Computed values

Within AM05, LiLaNBr (space group R3m) is found to have a unit cell volume (hexagonal axes) of 260.4 Å³, a number of atoms in the cell of 12 and a volume per atom of 21.70 Å³.
Within GGA-PBE, Cs₂Li₂TiTe₄ (space group P4₂/mcm) is found to have a unit cell volume of 682.6 Å³ and a number of formula units Z of 2.
Within r²SCAN, Cu₅InF₈ (space group C2/m) (remark: doubtful: it relaxed to a cell whose proportions differ from the given one's by over 8%) is found to have a unit cell volume (Z = 2) of 384.2 Å³ and a volume per atom of 13.72 Å³.
CoCrCl₆ (space group R3̄) was studied in r²SCAN, where its unit cell volume (hexagonal axes) equals 485.4 Å³ and its number of formula units Z equals 3.
BaPdGa (space group P2₁3) was studied in r²SCAN, where its unit cell volume (12 atoms) equals 327.4 Å³ and its volume per atom equals 27.28 Å³.
Pd2AgAu (space group Fm-3m) was studied in EAM (force field), where its unit cell volume (16 atoms) equals 256.2 Å³.
Within r²SCAN, W₅Al₂CN₂ (space group R3̄m) is found to have a unit cell volume (hexagonal axes, 30 atoms) of 369.5 Å³ and a volume per atom of 12.32 Å³.
cubic niobium nitride was studied in WC, where its unit cell volume (Z = 4) equals 83.92 Å³.
Within r²SCAN, Na3Ti6O14 (space group Pm) is found to have a unit cell volume of 293.0 Å³ and a number of atoms in the cell of 23.
HfTaCSi (space group R3m) was studied in SevenNet-l3i5 (machine-learned potential), where its unit cell volume (hexagonal axes, Z = 3) equals 177.6 Å³ and its volume per atom equals 14.80 Å³.
Within vdW-DF-cx, copper tungsten selenide (space group I4̄2m) is found to have a unit cell volume (14 atoms) of 322.6 Å³.
Cu₂HPSe₄ (space group P1) was studied in SevenNet-0 (machine-learned potential), where its unit cell volume equals 160.2 Å³, its number of atoms in the cell equals 8 and its volume per atom equals 20.03 Å³.
Within optPBE-vdW, La₃InN₂ (space group P6₃/mmc) is found to have a unit cell volume of 284.0 Å³ and a number of formula units Z of 2.
Sc₃Ni₂Al₃ (space group Cmcm) was studied in GGA-PBE, where its unit cell volume equals 561.3 Å³ and its number of formula units Z equals 4.
zinc oxide was studied in optB88-vdW, where its unit cell volume (4 atoms) equals 48.64 Å³.
Within r²SCAN, Mn₂Fe₂Pt₅Ni₇ (space group P2) is found to have a unit cell volume of 204.1 Å³, a number of atoms in the cell of 16 and a volume per atom of 12.76 Å³.
indium (space group R3̄m) was studied in GGA-PBEsol, where its unit cell volume (hexagonal axes) equals 78.05 Å³ and its number of atoms in the cell equals 3.
Within PBEsol+U, Li4CdN2 (space group R-3m) is found to have a unit cell volume (hexagonal axes, 21 atoms) of 228.9 Å³.
Sn3NbS3Se5 (space group P3m1) was studied in r2SCAN+rVV10, where its unit cell volume equals 289.6 Å³ and its number of formula units Z equals 1.
Ca₈Ge₁₁MoO₃₂ (space group C2) was studied in r²SCAN, where its unit cell volume equals 1225 Å³, its number of atoms in the cell equals 104 and its volume per atom equals 11.78 Å³.
Within r²SCAN, aluminum antimonide is found to have a unit cell volume of 235.7 Å³, a number of atoms in the cell of 8 and a volume per atom of 29.47 Å³.
Within GGA-PBEsol, titanium carbide (space group P6̄m2) is found to have a unit cell volume (2 atoms) of 21.04 Å³.
BaNiIrAs₂ (space group I4̄m2) was studied in r²SCAN, where its unit cell volume (10 atoms) equals 208.3 Å³.
LiLaSTe (space group P3m1) was studied in HSE06, where its unit cell volume equals 117.6 Å³ and its number of atoms in the cell equals 4.